| Compound | Symmetry | Functional | Remark | Result |
|---|---|---|---|---|
| Ag₆AuGe | Amm2, no. 38 | DFT (r2SCAN) | - | states at Fermi level with spin-orbit coupling 0.28 per eV per atom |
| Ga₅PdSc₃ | P6̄2m, no. 189 | DFT (r2SCAN) | - | bulk modulus 106 GPa |
| Cs3WF6 | P4/mnc | r²SCAN+U | - | mean electron mass 0.47 m_e |
| CrNSc₃ | Pm3̄m, no. 221 | PET-OMat-S (machine-learned potential) | not the ground state | volume 17.3 Å³/atom |